First-principles data

| crystal | space group | system | functional | result |
|---|---|---|---|---|
| Cu2Cr2O7 | Fdd2 | - | DFT-HSE06 | computed band gap 2.0 eV |
| diamond-cubic Ge | Fd-3m | C on Ge's site next to C on Ge's site | DFT-HSE06 | binding energy (positive if they attract) (Fermi level at the valence band's top) -1.11 eV; binding energy (positive if they attract) (Fermi level at mid-gap) -1.11 eV; binding energy (positive if they attract) (Fermi level at the conduction band's bottom) -0.69 eV; binding energy (positive if they attract) (between neutral defects) -1.11 eV |
| Al4 Au8 La1 | #139 | - | DFT-r2SCAN | mean Bader basin volume (La) 19.8 Å³; mean Bader basin volume (Au) 23.0 Å³; mean Bader basin volume (Al) 7.6 Å³ |
| Mg2 N2 Zr1 | #164 | - | vdW-DF-cx | energy given off on taking up solid Mg 0.00 eV per Mg atom |